{"compound": "MgGa2Te4", "space_group": "P-42m", "method": "r²SCAN+rVV10", "calculated band gap [eV]": 1.1}
{"compound": "BiNiIO6", "space_group": "P-31c", "system": "temperature: 300, mass of: Bi, mass: 45.0", "method": "Boltzmann equation in r²SCAN+U, with Bi's mass set to 45", "remark": "without scattering by spins", "lattice thermal conductivity along the b axis at 300 K (BTE, r2SCAN+U) with the atomic mass of one element modified [W m-1 K-1]": 7.01, "κ_L along c at 300 K (r2SCAN+U BTE, modified mass for one element) [W m-1 K-1]": 5.27}
{"compound": "HfCuSi(210)", "space_group": "Pnma", "method": "r2SCAN", "molecular NH3 adsorption energy (DFT, r2SCAN) [eV]": -1.47}
{"compound": "CuBS2", "space_group": "Pmc2_1", "method": "r2SCAN", "calculated density [g/cm3]": 4.06, "energy relative to competing phases [meV/atom]": 44}
{"compound": "GeSe2", "space_group": "Fdd2", "system": "Al-on-Ge substitution, at (0, 0, 0) on Wyckoff site 8a, growth optimized to form this defect", "method": "r²SCAN+rVV10 with HSE06 band edges", "remark": "further charges may be stable", "E_form at the VBM (q = 0) [eV]": 0.80, "E_form at the VBM (q = -1) [eV]": 1.56}
{"compound": "Ag2(SH)Cl", "space_group": "P4mm", "method": "r²SCAN+rVV10", "E_hull [meV/atom]": 37, "cohesive energy [eV atom⁻¹]": 2.93, "calculated density [g/cm3]": 5.21}
{"compound": "Fr2NbIBr5", "space_group": "I4mm", "method": "r²SCAN+rVV10", "net spin moment [μB/atom]": 0.1}
{"compound": "K3Mg2F7", "space_group": "I4/mmm", "method": "r2SCAN", "mean atoms-in-molecules (AIM) basin volume for K [Å³]": 18.1, "mean atoms-in-molecules (AIM) basin volume for Mg [Å³]": 4.4, "mean atoms-in-molecules (AIM) basin volume for F [Å³]": 14.7}